Calculated properties

r2SCAN+rVV10 gives MgGa2Ge2As2 (R-3m) a net magnetic moment μ of 0.00 μ_B/atom.

r2SCAN+rVV10 gives AgAsSe3 (Cmce) a net magnetic moment μ of 0.00 μ_B/atom.

r2SCAN gives La6In2Ga (P-62m) a net magnetic moment μ of 0.35 μ_B/atom.

r2SCAN+U predicts that cubic Ag2Ni2F7 (Fd-3m, No. 227) has a net magnetic moment μ of 0.27 μ_B/atom.

r2SCAN predicts that tetragonal LaMn2P2 (I4/mmm, No. 139) has a net magnetic moment μ of 0.00 μ_B/atom.

r2SCAN+rVV10 gives La8Bi5As (I-4) a net magnetic moment μ of 0.28 μ_B/atom.

OFR2 gives tetragonal CrZr2NbN4 (I-4m2, No. 119) (FM) a net magnetic moment μ of 0.37 μ_B/atom.

r2SCAN+rVV10 predicts that orthorhombic Ru3P4 (Pnma, No. 62) has a net magnetic moment μ of 0.00 μ_B/atom.